Simulation summary

PBEsol+DMFT predicts that VAl (Pmma, No. 51) has a Sommerfeld parameter γ of 6.546 mJ/(mol K²). DFT-r2SCAN predicts that Ru2Zn3Sn2 (Pnma, No. 62) has an E_hull of 0.0 meV/atom, a crystal binding energy relative to isolated atoms of 3.55 eV per atom, an electronic DOS g(E_F) of 0.26 per eV per atom, a Sommerfeld parameter γ from the bare DOS at E_F of 4.34 mJ/(mol K²), a density ρ of 9.03 g/cm3 and a heat of formation with spin-orbit effects included of -0.184 eV per atom. DFT-r2SCAN predicts that Ba6Mg7H26 (Immm, No. 71) has a Cv (T = 50 K) of 117 J/(mol K), a Cv (T = 100 K) of 222 J/(mol K), a Cv (T = 200 K) of 363 J/(mol K), a Cv (T = 298 K) of 499 J/(mol K), a Cv (T = 600 K) of 768 J/(mol K) and a Cv (T = 1000 K) of 885 J/(mol K). PBEsol+DMFT gives YRh2B2C (Fmmm, No. 69) a Sommerfeld parameter γ of 4.326 mJ/(mol K²). PBEsol+DMFT gives Zr2Nb (P4/nmm, No. 129) a Sommerfeld parameter γ of 11.661 mJ/(mol K²). DFT-r2SCAN predicts that Lu3BiO3 (C2/m, No. 12) has a Cv (T = 50 K) of 53.9 J/(mol K), a Cv (T = 100 K) of 93.8 J/(mol K), a Cv (T = 200 K) of 134.4 J/(mol K), a Cv (T = 298 K) of 152.6 J/(mol K), a Cv (T = 600 K) of 168.0 J/(mol K) and a Cv (T = 1000 K) of 172.2 J/(mol K). r2SCAN, quasi-harmonic to first order, at constant pressure, with the electrons' part, if any gives antiperovskite La3PbC a C_P (r²SCAN, T = 300 K) of 122.5 J/(mol K). r2SCAN+rVV10 gives melt-quenched amorphous 63ZnO-24In2O3-13Ga2O3 (mol%) (remark: a learned potential made the glass) a vibrational entropy at 300 K of 2.72 k_B per atom and a zero-point energy of 60.8 meV/atom. r2SCAN+U predicts that NiTaO4 (I41md, No. 109) has an entropy of lattice vibrations at 50 K of 6.6 J/(mol K), an entropy of lattice vibrations at 100 K of 25.2 J/(mol K), an entropy of lattice vibrations at 200 K of 70.2 J/(mol K), an entropy of lattice vibrations at 298 K of 110.4 J/(mol K), an entropy of lattice vibrations at 600 K of 199.8 J/(mol K) and an entropy of lattice vibrations at 1000 K of 272.4 J/(mol K). DFT-r2SCAN predicts that BaZn2In (R3m, No. 160) has an E_hull of 120 meV/atom, a crystal binding energy relative to isolated atoms of 2.14 eV per atom, an electronic DOS g(E_F) of 0.67 per eV per atom, a Sommerfeld parameter γ from the bare DOS at E_F of 6.28 mJ/(mol K²) and a density ρ of 5.82 g/cm3. DFT-r2SCAN gives CuPd2Te2 (Ibam, No. 72) an E_hull of 87 meV/atom, a crystal binding energy relative to isolated atoms of 3.54 eV per atom, an electronic DOS g(E_F) of 0.56 per eV per atom, a Sommerfeld parameter γ from the bare DOS at E_F of 6.65 mJ/(mol K²), a density ρ of 9.02 g/cm3 and a heat of formation with spin-orbit effects included of -0.201 eV per atom. r2SCAN+U predicts that CoRhF6 (P-1, No. 2) has a Cv (T = 50 K) of 27.2 J/(mol K), a Cv (T = 100 K) of 74.4 J/(mol K), a Cv (T = 200 K) of 135.2 J/(mol K), a Cv (T = 298 K) of 163.2 J/(mol K), a Cv (T = 600 K) of 188.8 J/(mol K) and a Cv (T = 1000 K) of 195.2 J/(mol K). PBEsol+DMFT gives Hf2VSnS8 (P2/m, No. 10) a Sommerfeld parameter γ of 33.22 mJ/(mol K²). PBEsol+DMFT predicts that TiNb2Sb (P42/mmc, No. 131) has a Sommerfeld parameter γ of 12.200 mJ/(mol K²). DFT-r2SCAN gives LaZnTl (P63/mmc, No. 194) an E_hull of 45 meV/atom, a crystal binding energy relative to isolated atoms of 2.95 eV per atom, an electronic DOS g(E_F) of 0.31 per eV per atom, a Sommerfeld parameter γ from the bare DOS at E_F of 2.22 mJ/(mol K²), a density ρ of 8.63 g/cm3 and a heat of formation with spin-orbit effects included of -0.496 eV per atom. r2SCAN, harmonic, at constant volume gives ScAl3N4 (Cm, No. 8) a harmonic vibrational heat capacity at 298 K calculated with r2SCAN of 128.0 J/(mol K). DFT-r2SCAN predicts that iron diantimonide (FeSb2) (Pnnm, No. 58) has an entropy of lattice vibrations at 50 K of 10.8 J/(mol K), an entropy of lattice vibrations at 100 K of 36.0 J/(mol K), an entropy of lattice vibrations at 200 K of 77.1 J/(mol K), an entropy of lattice vibrations at 298 K of 104.7 J/(mol K), an entropy of lattice vibrations at 600 K of 155.4 J/(mol K) and an entropy of lattice vibrations at 1000 K of 193.5 J/(mol K). DFT-r2SCAN predicts that La(CN2)F (P21/m) has an entropy of lattice vibrations at 50 K of 7.5 J/(mol K), an entropy of lattice vibrations at 100 K of 28.0 J/(mol K), an entropy of lattice vibrations at 200 K of 70.5 J/(mol K), an entropy of lattice vibrations at 298 K of 103.5 J/(mol K), an entropy of lattice vibrations at 600 K of 173.0 J/(mol K) and an entropy of lattice vibrations at 1000 K of 230.5 J/(mol K). PBEsol+DMFT predicts that PdNiSn4 (P4/mmm, No. 123) has a Sommerfeld parameter γ of 7.308 mJ/(mol K²). DFT-r2SCAN gives MnCuZnGa (Pmmm) an E_hull of 32 meV/atom, a crystal binding energy relative to isolated atoms of 3.00 eV per atom, an electronic DOS g(E_F) of 0.26 per eV per atom, a Sommerfeld parameter γ from the bare DOS at E_F of 2.44 mJ/(mol K²) and a density ρ of 7.85 g/cm3. DFT-r2SCAN gives MgIrGa4 (C2/m, No. 12) an E_hull of 89 meV/atom, a crystal binding energy relative to isolated atoms of 3.64 eV per atom, an electronic DOS g(E_F) of 0.24 per eV per atom, a Sommerfeld parameter γ from the bare DOS at E_F of 3.42 mJ/(mol K²), a density ρ of 8.08 g/cm3 and a heat of formation with spin-orbit effects included of -0.275 eV per atom. PBEsol+DMFT gives TiPtSe3Te (P3m1, No. 156) a Sommerfeld parameter γ of 7.476 mJ/(mol K²). DFT-r2SCAN predicts that MnRh3In2 (Cmmm) has an E_hull of 14 meV/atom, a crystal binding energy relative to isolated atoms of 4.58 eV per atom, an electronic DOS g(E_F) of 0.21 per eV per atom, a Sommerfeld parameter γ from the bare DOS at E_F of 2.94 mJ/(mol K²) and a density ρ of 10.48 g/cm3. DFT-r2SCAN gives YP5O14 (C2/c) a Cv (T = 50 K) of 48 J/(mol K), a Cv (T = 100 K) of 122 J/(mol K), a Cv (T = 200 K) of 234 J/(mol K), a Cv (T = 298 K) of 306 J/(mol K), a Cv (T = 600 K) of 418 J/(mol K) and a Cv (T = 1000 K) of 464 J/(mol K).